CsLiPbF6 (P312) / PBEsol / static ε$_{r}$ 6
BaMg5Bi4 (P-3m1) / r2SCAN and r2SCAN+rVV10 / static ε$_{r}$ 24
rhombohedral Mn$_{2}$AlCr$_{3}$S$_{8}$ (No. 166) / r2SCAN and HSE06 / static ε$_{r}$ 10
triclinic Pt$_{2}$IBr$_{3}$ (No. 1) / r2SCAN / static ε$_{r}$ 7
monoclinic Cu$_{2}$Ga$_{2}$SeS$_{3}$ (No. 5) / r2SCAN / static ε$_{r}$ 10
tetragonal MnAl$_{2}$Te$_{4}$ (No. 121) / r2SCAN+rVV10 and PBEsol+U / static ε$_{r}$ 10
Dy3NTe3 (P21/c) / r2SCAN and r2SCAN+rVV10 / static ε$_{r}$ 19
monoclinic Ag$_{2}$HgGeSe$_{2}$S$_{2}$ (No. 5) / r2SCAN and r2SCAN+rVV10 / static ε$_{r}$ 15
monoclinic Ba$_{2}$ReH$_{7}$ (No. 8), -0.8% equibiaxial strain in (001) / r2SCAN / static ε$_{r}$ 11
monoclinic Co(SO$_{4}$)$_{2}$ (No. 12) / r2SCAN+U+rVV10 and HSE06 / static ε$_{r}$ 8
triclinic Hf$_{3}$TiO$_{8}$ (No. 2) / r2SCAN / static ε$_{r}$ 24
rhombohedral K$_{3}$SbSe$_{4}$ (No. 161) / r2SCAN and r2SCAN+rVV10 / static ε$_{r}$ 7